Computed values

DFT (r2SCAN) predicts that Ca₃Pd₃Tl₂Pb intermetallic (space group Amm2, #38) has a formation energy of -0.64 eV/atom.
HSE06+D3 gives SiS2-type beryllium bromide a formation energy of -1.09 eV/atom. Experimentally, it has a formation enthalpy of -353.5 kJ/mol (298.15 K).
DFT (r2SCAN) gives Cu6Al5 (space group Cm) a formation energy of -0.11 eV/atom.
hybrid DFT (HSE06) gives copper(II) orthovanadate (Cu₃V₂O₈) (space group P-1, #2) a formation energy of -1.65 eV/atom.
DFT (r2SCAN) predicts that La5Ga3 (space group P4/ncc) has a formation energy of -0.56 eV/atom.
hybrid DFT (HSE06) gives Li₂In₂GeSe₆ (space group Cc, #9) a formation energy of -0.81 eV/atom.
PET-OMat-S (machine-learned potential) gives RbAgCl₂ (rubidium silver chloride) (space group P4/nmm, #129) a formation energy of -1.33 eV/atom.
r2SCAN+rVV10 gives TiTeSe₂O₈ (space group Aem2, #39) a formation energy of -1.37 eV/atom.
DFT (r2SCAN) gives Ag₃NpF₈ (silver neptunium fluoride) (space group I4/mmm, #139) a formation energy of -2.40 eV/atom.
hybrid DFT (HSE06) gives In₃Ga₃P₂As₄ (space group P3m1, #156) a formation energy of -0.38 eV/atom.
hybrid DFT (HSE06) predicts that Rb₅CuAs₂ (rubidium copper arsenide) (space group R-3m, #166) has a formation energy of -0.34 eV/atom.
hybrid DFT (HSE06) gives Sc₃ZnAl₃Si₂ (scandium zinc aluminum silicide) (space group P-62m, #189) (remark: doubtful: it includes the strain energy of another functional's geometry) a formation energy of -0.60 eV/atom.
DFT (r2SCAN) gives BaIrSi₃ (barium iridium silicide) (space group I4mm, #107) a formation energy of -0.56 eV/atom.
DFT (r2SCAN) gives KLiRhF6 (space group P312) a formation energy of -2.42 eV/atom.
DFT (PBEsol) gives A15 V₃Pd a formation energy of -0.16 eV/atom.
DFT (r2SCAN) gives Li₂SnSe₂Cl₂ (space group R-3m, #166) a formation energy of -1.29 eV/atom.
DFT (r2SCAN) gives LiAuPo (space group F-43m) a formation energy of -0.50 eV/atom.
DFT (r2SCAN) gives VFe₃Al₂ intermetallic (space group P-3m1, #164) a formation energy of -0.20 eV/atom.
SevenNet-l3i5 (machine-learned potential) gives Sr₆Co₂C₆P₅N (space group Pm, #6) a formation energy of -0.32 eV/atom.
LAK gives TaZr₄W₅ intermetallic (space group P4/mmm, #123) (remark: doubtful: it includes the strain energy of another functional's geometry) a formation energy of 0.33 eV/atom.
DFT (r2SCAN) predicts that TiFe₁₄Si (titanium iron silicide) (space group Cmmm, #65) has a formation energy of -0.10 eV/atom.
DFT (r2SCAN) gives Pm₃MgAlS₇ (promethium magnesium aluminum sulfide) (space group P6₃, #173) a formation energy of -2.06 eV/atom.
r2SCAN+SOC predicts that Pd₄SnBi intermetallic (space group F-43m, #216) has a formation energy of -0.04 eV/atom.
DFT (r2SCAN) gives Ca₃Cu₂Zn₂Si₄ (calcium copper zinc silicide) (space group Immm, #71) a formation energy of -0.44 eV/atom.
DFT (r2SCAN) gives Rh₂FeGa intermetallic (space group P4/mmm, #123) a formation energy of -0.53 eV/atom.
AM05 predicts that ScHf₂Cu₃ intermetallic (space group P4/mmm, #123) has a formation energy of -0.13 eV/atom.
DFT (PBEsol) gives Zr₃In intermetallic (space group P6₃/mmc, #194) a formation energy of -0.28 eV/atom.
DFT (r2SCAN) predicts that Sr₃La₂Al₂O₇(O₂)₂ (space group I4/mmm, #139) has a formation energy of -3.01 eV/atom.
DFT (r2SCAN) predicts that Ca₃Zn₂Ga₃ intermetallic (space group Cmcm, #63) has a formation energy of -0.48 eV/atom.
r2SCAN+rVV10 gives Cs₂NaInBi₂ intermetallic (space group Ibam, #72) a formation energy of -0.57 eV/atom.
r2SCAN+rVV10 gives HgGa₆SnAs₈ (mercury gallium tin arsenide) (space group F-43m, #216) a formation energy of -0.30 eV/atom.
DFT (r2SCAN) gives tetragonal BaZn₂As₂ a formation energy of -0.81 eV/atom.